crystal  space group  functional  remark  magnetic moment per formula unit [μB]
Sn3W4S11  #147  r²SCAN+rVV10  -  0.00
Na2NbAsO6  #46  r2SCAN meta-GGA  -  0.00
Tl3Pb4Bi  #53  r²SCAN+rVV10  -  0.00
CoPtSi  #62  r2SCAN meta-GGA  -  0.70
zinc-blende GaSb  F-43m  r²SCAN+rVV10  -  0.00
Ni2MnGeO6  #193  r²SCAN+U  -  0.00
Ni2SiTe4  #156  r²SCAN+rVV10  -  0.00
Mn3Fe3Pt2Ni2  #99  GAM  another spin order may be lower  21.73
CaMnFeGe2  #119  r2SCAN meta-GGA  -  0.00
CsGdS2  #166  r²SCAN+rVV10  -  0.00
ScTi2PtN  Cmcm  r2SCAN meta-GGA  -  0.00
FePt2Zn  P4/mmm  HISS  -  3.67
Tl2HfSnSe4  #15  r²SCAN+rVV10  -  0.00
SrGd2BeO5  #33  r2SCAN meta-GGA  the magnetic order is undecided  0.00
Mn2As (dimanganese arsenide)  #189  DFT (PBE)  another spin order may be lower  5.05
Al2CO (aluminum monoxycarbide)  #166  HSE06 hybrid DFT  -  0.00
TaVIr2O8  #71  LDA+SOC  -  0.01
Rb2LiMoF6  #225  DFT (PBEsol)  other calculations of this phase find no net moment  3.0
Nb6WBi  #139  r2SCAN meta-GGA  -  0.00
BaLa7Y7HfO24  #1  r2SCAN meta-GGA  -  0.00
ScZr2V2F15  R3c  r²SCAN+U  the magnetic order is undecided  0.00
Y10O9(O2)6  #2  r²SCAN+rVV10  -  0.00
Fe14CoPt  I4/mmm  r2SCAN meta-GGA  another spin order may be lower  39.11
MnZnF4  #15  r2SCAN meta-GGA  other calculations of this phase find no net moment  5.00